r²SCAN with HSE06 band edges gives Mgᵢ in schafarzikite-type MgSb₂O₄ (remark: further charges may be stable) a ZPL energy for hole capture by the +1 charge state of 1.95 eV, an E_rel (h⁺ capture at q = +1) of 0.73 eV, an average phonon energy for hole capture in charge state +1 of 42 meV, a Huang–Rhys factor (lower bound) for hole capture in the +1 charge state of 17.4, a classical barrier height Eb for nonradiative h⁺ capture at q = +1 of 0.51 eV and a peak photon energy emitted if hole capture by the +1 charge state is radiative of 1.22 eV.

DFT-HSE06 gives Li on Ga's site next to O on N's site in wurtzite GaN [P63mc] an E_bind for p-type limit, EF = Ev (positive = bound) of 0.80 eV, an E_bind for EF = Ev + Eg/2 (positive = bound) of 1.73 eV, an E_bind for n-type limit, EF = Ec (positive = bound) of 1.73 eV and an E_bind for neutral defects (positive = bound) of 3.89 eV.

r²SCAN+rVV10 gives barium zinc arsenide (Ba₂ZnAs₂) [Ibam] a bulk elastic modulus of 43 GPa.

DFT-HSE06 predicts that rubidium oxide (RbO₃) [P2₁] has a calculated Eg (direct) of 3.40 eV.

DFT-r2SCAN gives scandium nickel silicide (Sc₅Ni₂Si) [I4/mcm] a perceptual lightness L* of 77, a redness (a*) of 4, a b* value of 4 and a colour coordinate C* (CIELAB) of 6.

r²SCAN with HSE06 band edges predicts that Li on Sr's site in SrTiO3 [Imma] (in the growth that favours it most) (remark: By its imaginary polar vibration the perfect crystal would distort at 0 K, and these numbers are for the undistorted form) has a defect formation energy at the valence band maximum (q = +1) of 1.80 eV and a defect formation energy at the valence band maximum (q = -1) of 2.80 eV.

r²SCAN with spin–orbit coupling gives p-type transport in strontium tin selenide (SrSn₃Se₄) [Pm] (remark: The undoped crystal's own electrons and holes change the coefficient by 10 μV/K or more up to 10¹⁸ per cm³ at 900 K, and the second set's often at heavier doping and lower temperature too. Those values hang on the gap, and on giving electrons and holes the same relaxation time. r2SCAN usually makes a gap too narrow. HSE06 gives these bands a gap of 0.83 eV) a Seebeck coefficient α for a doping density of 1e+18/cm³ at 600 K of 468 uV/K, a Seebeck coefficient α for a doping density of 1e+19/cm³ at 600 K of 274 uV/K, a Seebeck coefficient α for a doping density of 1e+20/cm³ at 600 K of 108 uV/K and a Seebeck coefficient α for a doping density of 1e+21/cm³ at 600 K of 65 uV/K.

r²SCAN+U predicts that PdTa12Mo11O48 [Fmmm] has a largest local moment of 1.74 Bohr magnetons, a saturation magnetisation μ_0M_s of 0.00 T and a min(E_non-FM) − EFM of -50 meV per magnetic atom.